Calculated properties

According to r²SCAN+rVV10, orthorhombic SiSe (Cmc2_1) has a polar well depth upper bound of 1.4 meV/atom and a non-polar reference's energy above the crystal of 1.4 meV/atom.